Simulation summary

FeCoBi2O6 [P4mm, No. 99]; HSE06; cell volume V (10 atoms) 132.4 Å³; volume per atom 13.24 Å³
Ca3LaTe4 [Cmmm]; PBEsol; cell volume V 503.0 Å³; number of formula units Z 2; volume per atom 31.44 Å³
PbSi3 [Fmm2, No. 42]; PET-MAD-S 1.6 (machine-learned potential); cell volume V (16 atoms) 416.1 Å³
AgTlInAlF6 [F-43m]; PET-MAD-S 1.6 (machine-learned potential); cell volume V (40 atoms) 607.4 Å³
MnTaO4 [Cmmm]; r²SCAN; cell volume V 135.8 Å³; number of formula units Z 2
Nb4Au2N3 [R-3m, No. 166]; revTPSS; cell volume V (hexagonal axes) 351.3 Å³; number of formula units Z 3
TiHf3CN3 [Pmmm, No. 47]; PET-OMAD-S (machine-learned potential); cell volume V (8 atoms) 89.03 Å³
Sn2InCuO6 [Pmm2, No. 25]; LDA; cell volume V 137.4 Å³; number of atoms in the cell 10; volume per atom 13.74 Å³